With HSE06+D3, we obtain for solid hydrogen peroxide (HO) (pressurized to 2 GPa) a softest optical mode frequency at q = 0 (negative if unstable) of 104.5 cm-1.

With r2SCAN, we obtain for intermetallic HfZr$_2$ in P6/mmm a softest optical mode frequency at q = 0 (negative if unstable) of 105.9 cm-1.

With MACE-MPA-0 (machine-learned potential), we obtain for Zn$_2$SnMg$_2$Se$_5$ (zinc tin magnesium selenide) in I4mm a softest optical mode frequency at q = 0 (negative if unstable) of -64.87 cm-1.

Calculations on Co2Al2Si in P-3m1 (+2% uniaxial strain along [0001]) with PBEsol yield a softest optical mode frequency at q = 0 (negative if unstable) of 223.9 cm-1.

Calculations on intermetallic Ir$_5$Pt in Cmmm ((001) biaxial strain, ε = -1%) with r2SCAN yield a softest optical mode frequency at q = 0 (negative if unstable) of 111.5 cm-1.

With vdW-DF3-opt2, we obtain for Cl in Fmmm (at 2 GPa) a softest optical mode frequency at q = 0 (negative if unstable) of -45.67 cm-1.

Calculations on CaSi$_2$ (calcium disilicide) in P4$_3$32 with PBEsol yield a softest optical mode frequency at q = 0 (negative if unstable) of 60.80 cm-1.

With PBEsol, we obtain for Ni2PbGa2 in P63/mmc a softest optical mode frequency at q = 0 (negative if unstable) of 58.51 cm-1.

With HSE06+D3, we obtain for BSF in P21/m a softest optical mode frequency at q = 0 (negative if unstable) of 68.80 cm-1.

With r2SCAN, we obtain for 3C-aluminum nitride (shear strain of +3.6% between the [001] and [110] directions) a softest optical mode frequency at q = 0 (negative if unstable) of 648.8 cm-1.

Calculations on MoWO$_5$ (molybdenum tungsten oxide) in I4mm with HSE06 yield a softest optical mode frequency at q = 0 (negative if unstable) of 67.04 cm-1.

With r2SCAN, we obtain for Ca$_2$LaTaO$_6$ (calcium lanthanum tantalum oxide) in R$\bar{3}$ (+1.6% biaxial (0001) strain at constant perpendicular cell length) a softest optical mode frequency at q = 0 (negative if unstable) of 118.3 cm-1, a ⟨ε$_∞$⟩ of 4.043, a long-wavelength index of refraction (isotropic average) of 2.011 and an optical birefringence (extraordinary minus ordinary) of -0.011.

Calculations on PbCdSe$_2$ (lead cadmium selenide) in R3m (with the lattice vectors of PbHgSe$_2$) with rVV10 yield a softest optical mode frequency at q = 0 (negative if unstable) of 21.15 cm-1.

Calculations on La$_4$N$_2$Te$_3$ in C2/c with PBEsol yield a softest optical mode frequency at q = 0 (negative if unstable) of 54.56 cm-1.

With HSE06, we obtain for V5Cr in P4/mmm a softest optical mode frequency at q = 0 (negative if unstable) of -124.3 cm-1.

Calculations on Cu$_2$TlAlS$_4$ (copper thallium aluminum sulfide) in I$\bar{4}$2m with PBEsol yield a softest optical mode frequency at q = 0 (negative if unstable) of 59.57 cm-1, a lattice thermal conductivity at 300 K, averaged over x, y and z of 6.407 W/m-K and a mean phonon thermal conductivity κ$_{ph}$ at 300 K, excluding phonon-isotope scattering of 6.444 W/m-K.